Computed values

r²SCAN gives rhombohedral NaAsF6 (R-3) a S_vib(50 K) of 30.4 J/(mol K), a S_vib(100 K) of 70.4 J/(mol K), a S_vib(200 K) of 141.6 J/(mol K), a S_vib(298 K) of 198.4 J/(mol K), a S_vib(600 K) of 319.2 J/(mol K) and a S_vib(1000 K) of 416.8 J/(mol K).
r²SCAN gives ScZrAs (P4/nmm) an energy above the convex hull of 63 meV per atom, a crystal binding energy relative to isolated atoms of 5.24 eV per atom, a DOS at the Fermi level of 0.87 per eV per atom, a bare electronic specific heat coefficient γ of 6.18 mJ/(mol K²) and a density ρ of 5.78 g/cc.
r²SCAN predicts that RbHfF5 (Cmce) has a S_vib(50 K) of 25.2 J/(mol K), a S_vib(100 K) of 66.5 J/(mol K), a S_vib(200 K) of 140.0 J/(mol K), a S_vib(298 K) of 196.0 J/(mol K), a S_vib(600 K) of 307.3 J/(mol K) and a S_vib(1000 K) of 394.1 J/(mol K).
r²SCAN gives CaLa3Ni (C2/m) an energy above the convex hull of 48 meV per atom, a crystal binding energy relative to isolated atoms of 3.79 eV per atom, a DOS at the Fermi level of 0.86 per eV per atom, a bare electronic specific heat coefficient γ of 10.15 mJ/(mol K²) and a density ρ of 5.00 g/cc.